First-principles data

Formula  Space group  Case  Theory  Remark  Result  experiment
Sc6As5S  C2/m  -  DFT (r2SCAN)  -  elastic constant (C46) 16.1 GPa  -
pyrite PtN2  -  -  r²SCAN+rVV10  -  density 13.33 g/cm³; energy above competing phases 299 meV/atom; cohesive energy 4.97 eV/atom  -
Nb8Al7MnO31F  P1  -  DFT (r2SCAN)  -  density 4.33 g/cm³; energy above competing phases 31 meV/atom; cohesive energy 6.54 eV/atom  -
MoYO3  Pnma  temperature: 300, mass of: Y, mass: 138.9  Boltzmann equation in the hybrid HSE06, with Y's mass set to 138.9  without scattering by spins  mean lattice thermal conductivity at 300 K by the Boltzmann equation in HSE06, with one element's mass changed 2.42 W/(m K); lattice thermal conductivity in its best direction at 300 K by the Boltzmann equation in HSE06, with one element's mass changed 2.95 W/(m K); lattice thermal conductivity in its worst direction at 300 K by the Boltzmann equation in HSE06, with one element's mass changed 1.96 W/(m K); ratio of the best direction's lattice thermal conductivity to the worst's at 300 K by the Boltzmann equation in HSE06, with one element's mass changed 1.51; mean lattice thermal conductivity with one isotope of each element at 300 K by the Boltzmann equation in HSE06, with one element's mass changed 2.44 W/(m K); lattice thermal conductivity along a at 300 K by the Boltzmann equation in HSE06, with one element's mass changed 2.95 W/(m K)  -
cubic Nb(110)/rhombohedral Sb2Te2Se(0001)  -  -  r²SCAN+rVV10  this method failed a lab check: work of separation  work of separation 2.01 J/m²  -
EuBa8B6N12  Pm-3m  -  DFT (r2SCAN)  -  net moment 0.26 μB/atom  -
WTaN2  P-6m2  start: r²SCAN  G₀W₀@r²SCAN  -  lifetime of electrons at 2 eV by G0W0 5.3 fs; inelastic mean free path of electrons at 2 eV by G0W0 2.3 nm; lifetime of holes at 2 eV by G0W0 16.9 fs; inelastic mean free path of holes at 2 eV by G0W0 6.1 nm; inelastic mean free path of electrons at 5 eV by G0W0 0.8 nm  -
Na2CuP  Cmcm  -  r²SCAN+SOC  The undoped crystal's own electrons and holes change the coefficient by 10 μV/K or more up to 10¹⁹ per cm³ at 900 K, and the second set's often at heavier doping and lower temperature too. Those values hang on the gap, and on giving electrons and holes the same relaxation time. r2SCAN usually makes a gap too narrow. HSE06 gives these bands a gap of 1.31 eV  undoped Seebeck coefficient (600 K) -358 μV/K; undoped Seebeck coefficient (900 K) -267 μV/K  -
rock-salt PbTe  -  interstitial Pb  r²SCAN+rVV10 with HSE06 band edges  -  unpaired electrons (charge +2) 0.00; unpaired electrons (charge +1) 1; unpaired electrons (charge 0) 0.00  -
CuNi2Sc4  R-3m  -  DFT (r2SCAN)  -  quadrupole coupling size (Cu) 1.04 MHz; highest NQR line (Cu) 0.522 MHz  -
beta-GaSe  P6_3/mmc  N substitutional on Se  r²SCAN+rVV10 with HSE06 band edges  -  emission width at 300 K (electron capture at charge 0) 0.24 eV  -
CdBeO2  Pmc2_1  -  N12  -  volume 10.5 Å³/atom  -
orthorhombic Ag2SO4  Fddd  Cd on Ag's site, in the growth that favours it most  r²SCAN with HSE06 band edges  further charges may be stable  formation energy with Fermi level at valence band top (charge -1) 5.36 eV  -
TiIrGe  P-62c  -  DFT (r2SCAN)  -  absorption of a small sphere in water (400 to 700 nm) 8.5 μm²/μm³; absorption of a small sphere in water (700 to 1350 nm) 2.7 μm²/μm³  -
V2Mn3CoSn2  R3m  -  MACE-MPA-0 (machine-learned potential)  -  volume 13.9 Å³/atom  -
CoLaO3  P2_1/m  -  r²SCAN+U  -  calculated least direct gap 2.76 eV  CoLaO3 (R-3c): band gap 0.3 eV
Sr2NiCuSn4  Amm2  -  DFT (r2SCAN)  -  unscreened plasma energy of free electrons 4.25 eV; least unscreened plasma energy over polarisations 3.53 eV; lowest plasmon 12.44 eV; sunlight absorbed by an opaque piece 46 %; daylight through a 10 nm film 31 %; width of hyperbolic range 0.00 eV  -
Al4SeS3Te2  Cm  -  DFT (r2SCAN)  -  energy of formation -1.00 eV/atom  -
Cu2PtBa  R3m  -  DFT (r2SCAN)  -  volume 22.3 Å³/atom  -
CrMgCa2N4  Pmn2_1  -  DFT (r2SCAN)  -  volume 14.4 Å³/atom  -
PtMg2Ag3O6  C2/m  -  DFT (r2SCAN)  -  energy of formation -1.29 eV/atom  -
Sn2AgCuY2  Pm  -  DFT (r2SCAN)  -  states at the Fermi level per eV per atom of its element (Y 4d) 0.25; states at the Fermi level per eV per atom of its element (Cu 3d) 0.025; states at the Fermi level per eV per atom of its element (Ag 4d) 0.016; states at the Fermi level per eV per atom of its element (Sn 5s) 0.001; states at the Fermi level per eV per atom of its element (Sn 5p) 0.086  -
LiLa2MoO6  P21/c  u: 7.0, double counting: following, bands: pbesol, kelvin: 600  PBEsol+DMFT at 600 K with U = 7 eV  -  magnetic ions' share of the states at the poorer edge of the gap by DMFT, taken as 0 if there is no gap or a wide band sets it 0.00 %  -
CaAg2SiS4  Pmn2_1  -  vdW-DF-C09  -  calculated smallest direct gap 2.240 eV  -